According to vdW-DF-cx, Br7 I1 Mg2 V2 [Cm] (remark: not the ground state; doubtful: it includes the strain energy of another functional's geometry) has an enthalpy of mixing ΔH_mix from the P2/m end members MgVI4 and MgVBr4 of 4.256 meV atom⁻¹.